Al8Fe4Zr (I4/mmm) | r2SCAN meta-GGA | magnetic moment: 6.36 μB/formula unit
Fe2RuSr3O9 (P-3m1) | GAM | magnetic moment: 11.21 μB/formula unit
Sn4TiHf3O12 (Pm) | r2SCAN meta-GGA | magnetic moment: 0.00 μB/formula unit
MgCa2S3 (P-3m1) | r2SCAN meta-GGA | magnetic moment: 0.00 μB/formula unit
Be2SiSe4 (I-42m) | r2SCAN meta-GGA | magnetic moment: 0.00 μB/formula unit
MnNb2S6 (C2/m) | r²SCAN+rVV10 (remark: not the ground state) | magnetic moment: 2.88 μB/formula unit
GdPd (Pm-3m) | r2SCAN meta-GGA | magnetic moment: 0.00 μB/formula unit
BiGa4As3 (P-43m) | HSE06+D3 | magnetic moment: 0.00 μB/formula unit
BiPdLa (P63mc) | r2SCAN meta-GGA | magnetic moment: 0.00 μB/formula unit
Zr2Fe3Ni9P7 (P-6) | DFT (PBEsol) | magnetic moment: 0.00 μB/formula unit
ZnGa2SnAs4 (I-42m) | r2SCAN meta-GGA | magnetic moment: 0.00 μB/formula unit
GaZr4P (I422) | r2SCAN meta-GGA | magnetic moment: 0.00 μB/formula unit
PtRh8Cr2 (C2/m) | r2SCAN meta-GGA | magnetic moment: 0.00 μB/formula unit
Y6MgRh2 (Immm) | r2SCAN meta-GGA | magnetic moment: 0.00 μB/formula unit
ULiSiO5 (P21/c) | r2SCAN meta-GGA | magnetic moment: 0.00 μB/formula unit
rock-salt CrN (Fm-3m) | DFT (PBE) (remark: not the ground state) | magnetic moment: 2.08 μB/formula unit
Ni2CoLu4Ge12 (Pmm2) | DFT (PBE) | magnetic moment: 0.00 μB/formula unit
Mg2Sn3Se8 (P2/c) | r²SCAN+rVV10 | magnetic moment: 0.00 μB/formula unit
TiMgN2 (I41/amd) | vdW-DF-cx | magnetic moment: 0.00 μB/formula unit
InAlMn2N (P4/mmm) | SCAN (remark: another spin order may be lower) | magnetic moment: 7.39 μB/formula unit
NdNa3Cl6 (R3) | r²SCAN+rVV10 (remark: 4f moments left out) | magnetic moment: 0.00 μB/formula unit
Mo3PoTe5 (P31m) | r²SCAN+D4 | magnetic moment: 0.00 μB/formula unit
InFe3 (Pm-3m) | HSE06 hybrid DFT | magnetic moment: 8.64 μB/formula unit
ZnAuNi2 (P4/mmm) | r2SCAN meta-GGA | magnetic moment: 0.7 μB/formula unit
Ni4Ca3As4 (Pmmm) | r2SCAN meta-GGA | magnetic moment: 0.00 μB/formula unit
U2Ir2Sn (P4/mbm) | r2SCAN meta-GGA | magnetic moment: 0.00 μB/formula unit
SrCo2As2 (I4/mmm) | AM05 (remark: other calculations of this phase find no net moment) | magnetic moment: 1.17 μB/formula unit
GeTaSe4 (Pm) | r²SCAN+rVV10 | magnetic moment: 0.00 μB/formula unit
Ir2CaO6 (P-31m) | vdW-DF2 (remark: other calculations of this phase find no net moment) | magnetic moment: 2.03 μB/formula unit
ZnNi2LiB2 (Amm2) | r2SCAN meta-GGA | magnetic moment: 0.00 μB/formula unit
Sr2CoN2 (I4/mmm) | r2SCAN meta-GGA | magnetic moment: 0.00 μB/formula unit
W7MoTe16 (P-6m2) | HSE06 hybrid DFT | magnetic moment: 0.00 μB/formula unit